Calculated properties

Ga2Rh3V [P4/mmm], (110) slab, 8.0 Å thick by SevenNet-l3i5 (machine-learned potential) => surface energy 1.59 J/m2
Ca7NdAl4Ta4O24 [P1], (001) surface by r²SCAN+U (remark: may be polar) => surface energy 1.38 J/m2
As4Ga2MgSi [I-4], (102) slab by r²SCAN+rVV10 => surface energy 0.81 J/m2
NbMnRuIr [F-43m], (110) surface, 6.5 Å film by TM (remark: doubtful: it includes the strain energy of another functional's geometry) => surface energy 2.75 J/m2
AlBe4Y [F-43m], (211) slab by DFT (r2SCAN) (remark: perhaps lowered by a distortion) => surface energy 0.90 J/m2
Bi2O5Ti [Cmc2_1], (100) slab, O-terminated, with Bi, O and TiO beneath by DFT (r2SCAN) => surface energy 0.76 J/m2
BaIrP [Cmce], (001) surface, 11.5 Å film by DFT (r2SCAN) => surface energy 1.41 J/m2
Hf12N13 [R-3], (21-31) surface by DFT-PBEsol => surface energy 1.77 J/m2
La4N3O [Cmmm], (010) slab by DFT (r2SCAN) => surface energy 0.70 J/m2
FeO6RuSr2 [C2/m], (11-2) slab by DFT (r2SCAN) => surface energy 1.27 J/m2
GeO8W2 [P2/c], (010) slab by DFT (r2SCAN) => surface energy 0.40 J/m2
NOTi4 [I4_1md], (101) slab by DFT (r2SCAN) => surface energy 1.93 J/m2